Calculated properties

Calculations on the H interstitial in BaBr6Th (Pmma) with HSE06 yield a transition level (+/-) above Ev of 2.29 eV and a transition level (+/-) below Ec of 1.71 eV.
With DD-RSH-CAM, we obtain for the H interstitial in Co3O6Y (C2/m) a donor level (+/0) above Ev of 3.05 eV and a donor ionization energy (+/0) of 3.49 eV.
Calculations on a substitutional Ga impurity at the Be site in diberyllium carbide (Fm-3m) with HSE06 yield a donor level (+/0) above Ev of 1.89 eV and a donor ionization energy (+/0) of 0.02 eV.
Calculations on La on Sr's site in Sr2Bi2O2S3 (C2/m) with r2SCAN with HSE06 band edges yield a transition level (+/-) above Ev of 1.86 eV and a transition level (+/-) below Ec of 0.22 eV.
With r2SCAN+rVV10 with HSE06 band edges, we obtain for a substitutional Fe impurity at the Mo site in 3R-molybdenum(IV) telluride a double acceptor level (-/2-) above Ev of 1.18 eV and a double acceptor level (-/2-) below Ec of 0.07 eV.
With HSE06, we obtain for a substitutional Ba impurity at the K site in K3N11P6 (P4_132) (Wyckoff 8c, x = 0.75, y = 0.75, z = 0.75) a transition level (+/-) above Ev of 4.03 eV, a transition level (+/-) below Ec of 1.37 eV, a transition level (-/3-) above Ev of 5.39 eV and a transition level (-/3-) below Ec of 0.01 eV.
With DD-RSH-CAM, we obtain for a Se vacancy defect in P6Rb4Se18Th2 (P-1) (site multiplicity 2, Wyckoff letter i, coordinates 0.27, 0.03, 0.98) (remark: From another starting structure this defect rearranged the whole cell, so a lower form exists, its energies are upper limits, and its levels may be wrong) a donor level (+/0) above Ev of 0.45 eV and a donor ionization energy (+/0) of 2.35 eV.
Calculations on B vacancy in dolomite-type BaTi(BO3)2 (R-3) with HSE06 (remark: The perfect crystal gains by a distortion that a defect or a carrier set off in another calculation, so it is probably unstable at 0 K, and these numbers are for the undistorted form) yield a double donor level (2+/+) above Ev of 1.19 eV, a double donor level (2+/+) below Ec of 3.04 eV, a donor level (+/0) above Ev of 1.99 eV and a donor ionization energy (+/0) of 2.24 eV.
With HSE06, we obtain for O on F's site in SrYF5 (C2/c) (site 4e at 0 0.88 0.25) a triple donor level (3+/2+) above Ev of 0.75 eV, a triple donor level (3+/2+) below Ec of 8.73 eV, a double donor level (2+/+) above Ev of 0.78 eV, a double donor level (2+/+) below Ec of 8.70 eV, a donor level (+/0) above Ev of 1.94 eV and a donor ionization energy (+/0) of 7.54 eV.
With HSE06, we obtain for a substitutional B impurity at the C site in C7Y4 (P2_1/c) (on the 4e position, fractional coordinates 0.3, 0.65, 0.24) (remark: further charges may be stable) a transition level (3+/-) above Ev of 0.05 eV and a transition level (3+/-) below Ec of 1.14 eV.
With r2SCAN, we obtain for the Mg interstitial in amorphous La2O3 (mean across sites) (remark: the same calculation in HSE06 failed its lab check; a learned potential made the glass) a double donor level (2+/+) above Ev of 3.25 eV, a donor level (+/0) above Ev of 3.53 eV and a transition level (2+/0) above Ev of 3.39 eV.
With HSE06, we obtain for a substitutional Sr impurity at the Hf site adjacent to a substitutional Ta impurity at the Hf site in ordered Hf0.5Zr0.5O2 (Pc) (modeled as an ordered alloy) (remark: the host may rearrange around Sr_Hf–Ta_Hf(+2); the host may rearrange around Sr_Hf–Ta_Hf(+1)) a double donor level (2+/+) above Ev of 0.56 eV and a double donor level (2+/+) below Ec of 5.02 eV.
With HSE06, we obtain for F on O's site in Sr3P6O6N8 (P-3) (remark: further charges may be stable) a transition level (+/-) above Ev of 3.09 eV and a transition level (+/-) below Ec of 2.92 eV.
Calculations on a substitutional Li impurity at the Ca site in ordered Ca3SbAs0.5P0.5 (P2_1/c) (on the 4e position, fractional coordinates 0.37, 0.05, 0.25) with r2SCAN+rVV10 with HSE06 band edges (remark: further charges may be stable) yield an acceptor ionization energy (0/-) of 0.30 eV and an acceptor level (0/-) below Ec of 1.39 eV.
With r2SCAN with HSE06 band edges, we obtain for a substitutional N impurity at the S site in CuGaHg2S4 (I-4) an acceptor ionization energy (0/-) of 0.02 eV and an acceptor level (0/-) below Ec of 0.95 eV.
With r2SCAN with HSE06 band edges, we obtain for Sb on Te's site in Be4Te3Se (P-4m2) (site 1a at 0 0 0) an acceptor ionization energy (0/-) of 0.47 eV and an acceptor level (0/-) below Ec of 2.16 eV.
With DD-RSH-CAM, we obtain for the H interstitial in sanbornite (barium disilicate) a transition level (+/-) above Ev of 6.36 eV and a transition level (+/-) below Ec of 2.78 eV.
Calculations on Si on Ga's site in Ag2Ga2SeS3 (C2) with HSE06 yield a donor level (+/0) above Ev of 2.00 eV and a donor ionization energy (+/0) of 0.03 eV.
With DD-RSH-CAM, we obtain for a substitutional Sm impurity at the Cu site in Cu2MoSe4 (P-42m) (remark: further charges may be stable; 4f levels left out) a double donor level (2+/+) above Ev of 0.56 eV and a double donor level (2+/+) below Ec of 1.05 eV.
With HSE06, we obtain for an O vacancy defect in BrO4Y3 (Cmcm) (Wyckoff 4c, x = 0, y = 0.57, z = 0.25) a double donor level (2+/+) above Ev of 3.03 eV, a double donor level (2+/+) below Ec of 2.75 eV, a donor level (+/0) above Ev of 4.19 eV and a donor ionization energy (+/0) of 1.58 eV.
Calculations on the H interstitial in CaP2SrZn (Cmc2_1) with HSE06 yield a transition level (+/-) above Ev of 0.83 eV and a transition level (+/-) below Ec of 0.18 eV.
Calculations on a S vacancy defect in Ca3S2Se (P-3m1) with DD-RSH-CAM (remark: further charges may be stable) yield a double donor level (2+/+) above Ev of 1.81 eV, a double donor level (2+/+) below Ec of 2.02 eV, a donor level (+/0) above Ev of 2.85 eV and a donor ionization energy (+/0) of 0.99 eV.
With r2SCAN, we obtain for a substitutional Al impurity at the Ga site adjacent to an O self-interstitial in beta-gallia (remark: the host may rearrange around Al_Ga–O_i(+2)) a double donor level (2+/+) above Ev of -0.46 eV.
With HSE06, we obtain for a substitutional Cr impurity at the Te site in BaGeO6Te (P312) a transition level (2-/4-) above Ev of 4.71 eV and a transition level (2-/4-) below Ec of 0.31 eV.
With HSE06, we obtain for interstitial H in PtTeSe4 (C2/m) a transition level (+/-) above Ev of 0.17 eV and a transition level (+/-) below Ec of 0.25 eV.
With r2SCAN with HSE06 band edges, we obtain for the Pt interstitial in zinc-blende gallium(III) arsenide (remark: further charges may be stable) a donor level (+/0) above Ev of 0.25 eV and a donor ionization energy (+/0) of 1.10 eV.
Calculations on interstitial C in amorphous La2Si2O7 (mean over sites) with r2SCAN (remark: the same calculation in HSE06 failed its lab check; a learned potential made the glass) yield a triple acceptor level (2-/3-) above Ev of 3.80 eV, a transition level (3-/4-) above Ev of 3.23 eV, a transition level (4+/2+) above Ev of 1.52 eV, a transition level (2+/0) above Ev of 2.73 eV, a transition level (+/-) above Ev of 2.67 eV and a transition level (0/2-) above Ev of 2.89 eV.
With HSE06, we obtain for a substitutional Zr impurity at the Lu site in Ba3Lu4O9 (R32) (remark: The perfect crystal gains by a distortion that a defect or a carrier set off in another calculation, so it is probably unstable at 0 K, and these numbers are for the undistorted form) a donor level (+/0) above Ev of 4.24 eV and a donor ionization energy (+/0) of 0.46 eV.
With DD-RSH-CAM, we obtain for Nb on Ti's site in ilmenite-type TiSnO3 (R-3) a donor level (+/0) above Ev of 1.43 eV, a donor ionization energy (+/0) of 1.08 eV, an acceptor ionization energy (0/-) of 1.86 eV and an acceptor level (0/-) below Ec of 0.65 eV.
With r2SCAN+rVV10 with HSE06 band edges, we obtain for a Ga antisite on the Mg site in AgGaMgSe3 (Cm) a donor level (+/0) above Ev of 1.27 eV and a donor ionization energy (+/0) of 0.03 eV.
Calculations on a substitutional Y impurity at the Si site in amorphous Si4N2O5 (mean across sites) with HSE06 (remark: this method failed its lab check in oxides; a learned potential made the glass; HSE06 spreads holes too much in silica) yield an acceptor ionization energy (0/-) of 1.45 eV and an acceptor level (0/-) below Ec of 4.00 eV.
With HSE06, we obtain for an Y vacancy defect in amorphous Y2O3 (mean across sites) (remark: this method failed its lab check; a learned potential made the glass) a double acceptor level (-/2-) above Ev of 1.97 eV, a double acceptor level (-/2-) below Ec of 3.18 eV, a triple acceptor level (2-/3-) above Ev of 1.58 eV, a triple acceptor level (2-/3-) below Ec of 3.58 eV, a transition level (-/3-) above Ev of 1.78 eV and a transition level (-/3-) below Ec of 3.38 eV.